Calculated properties

Calculations on Tl2MnGeTe4 (I-42m) with GGA-PBEsol yield a conventional cell volume of 470.0 Å³ and a number of atoms in the cell of 16.
Calculations on ordered BiSeI0.25Br0.75 (Cm) with PET-OMat-S+D3(BJ) (machine-learned potential) yield a cell volume V of 775.8 Å³ and a number of atoms in the cell of 24.
Calculations on PtNi6AgAl8 (Cmmm) with PET-OMat-S (machine-learned potential) yield a conventional cell volume (32 atoms) of 412.1 Å³.
Calculations on CHPO (P3m1) with optB86b-vdW yield a unit cell volume (Z = 1) of 36.08 Å³.
With GGA-PBEsol, we obtain for Tl2At3 (I41/amd) a unit-cell volume of 788.5 Å³, a number of formula units Z of 4 and a volume per atom of 39.42 Å³.
Calculations on LaIr2B2N (Fmmm) with PET-MAD-S 1.6 (machine-learned potential) yield a cell volume (Z = 4) of 307.3 Å³.
Calculations on KSrSiTe3 (P21/c) with r²SCAN yield a unit cell volume of 911.3 Å³ and a number of formula units Z of 4.
Calculations on α-NaMnO2 with r²SCAN yield a volume of the conventional unit cell of 85.68 Å³, a number of atoms in the cell of 8 and a volume per atom of 10.71 Å³.
Calculations on Li3CdGa (P21/m) with r²SCAN yield a volume of the unit cell of 166.5 Å³, a number of formula units Z of 2 and a volume per atom of 16.65 Å³.
Calculations on ordered Ge0.125Sn0.875 (P-43m) with GFN1-xTB (tight binding) yield a cell volume of 261.2 Å³ and a number of atoms in the cell of 8.
Calculations on ordered Hf0.25Zr0.25Ti0.5Si (Pm) with PET-OMat-S (machine-learned potential) yield a volume of the unit cell (8 atoms) of 130.2 Å³ and a volume per atom of 16.28 Å³.
With PET-OMat-S (machine-learned potential), we obtain for Ta4Cr3 (I4/mmm) a volume of the conventional unit cell of 214.8 Å³ and a number of formula units Z of 2.